Computed values

CoRh2Pd [I-4m2]
functional: PBEsol+DMFT
coefficient of the T-linear term in the electronic heat capacity: 44.52 mJ/(mol K²)